{"compound": "La2SbSe5", "space_group": "Pbam", "method": "r2SCAN+rVV10", "states at the Fermi level [per eV per atom]": 0.27}
{"compound": "LaNiPtSn2", "space_group": "P21/m", "method": "r2SCAN", "states at the Fermi level [per eV per atom]": 0.54}
{"compound": "Y2TiAl3", "space_group": "R-3m", "method": "r2SCAN", "states at the Fermi level [per eV per atom]": 0.30}
{"compound": "terbium trialuminide", "space_group": "R-3m", "method": "r2SCAN", "states at the Fermi level [per eV per atom]": 0.31}
{"compound": "intermetallic V5Mn4Rh", "space_group": "P4/mmm", "method": "r2SCAN", "states at the Fermi level [per eV per atom]": 0.59}
{"compound": "intermetallic IrPdAl2", "space_group": "P4/mmm", "method": "r2SCAN", "states at the Fermi level [per eV per atom]": 0.21}
{"compound": "LaYAs2", "space_group": "R-3m", "method": "r2SCAN+rVV10", "states at the Fermi level [per eV per atom]": 0.061}
{"compound": "La2Au4GaSn3", "space_group": "P-4m2", "method": "r2SCAN", "states at the Fermi level [per eV per atom]": 0.36}
{"compound": "intermetallic Hf2NiPd3", "space_group": "P4mm", "method": "r2SCAN", "states at the Fermi level [per eV per atom]": 0.64}
{"compound": "intermetallic Sr3Mg2Ga4", "space_group": "C2/m", "method": "r2SCAN", "states at the Fermi level [per eV per atom]": 0.47}
{"compound": "intermetallic MnNi3Ga", "space_group": "C2/c", "method": "r2SCAN", "states at the Fermi level [per eV per atom]": 0.53}
{"compound": "Mg3ZrAu4", "space_group": "P4/mmm", "method": "r2SCAN", "states at the Fermi level [per eV per atom]": 0.37}
{"compound": "intermetallic La8CoCu2", "space_group": "C2/m", "method": "r2SCAN", "states at the Fermi level [per eV per atom]": 0.98}
{"compound": "Ce4B2N5", "space_group": "C2/m", "method": "r2SCAN", "states at the Fermi level [per eV per atom]": 0.59}
{"compound": "La4RhAsTe2", "space_group": "P2/m", "method": "r2SCAN+rVV10", "states at the Fermi level [per eV per atom]": 0.71}
{"compound": "Ir2GaAl3", "space_group": "Pmc21", "method": "r2SCAN", "states at the Fermi level [per eV per atom]": 0.23}
{"compound": "K2LiCrSe4", "space_group": "Fddd", "method": "r2SCAN+rVV10", "states at the Fermi level [per eV per atom]": 0.28}
{"compound": "intermetallic Sr3Au2In7", "space_group": "R-3m", "method": "r2SCAN", "states at the Fermi level [per eV per atom]": 0.41}
{"compound": "Ni15Zn4Ge", "space_group": "P4/mmm", "method": "r2SCAN", "states at the Fermi level [per eV per atom]": 0.63}
{"compound": "calcium chromium copper arsenide CaCrCuAs2", "space_group": "I-4m2", "method": "r2SCAN", "states at the Fermi level [per eV per atom]": 0.41}
{"compound": "intermetallic Sc2In3", "space_group": "P4/m", "method": "r2SCAN", "states at the Fermi level [per eV per atom]": 0.66}
{"compound": "LaRu2SbN", "space_group": "Cmcm", "method": "r2SCAN", "states at the Fermi level [per eV per atom]": 0.34}
{"compound": "Nb5Ru6In", "space_group": "P2/m", "method": "r2SCAN", "states at the Fermi level [per eV per atom]": 0.82}
{"compound": "Mg5Rh4Pd", "space_group": "P4/mmm", "method": "r2SCAN", "states at the Fermi level [per eV per atom]": 0.39}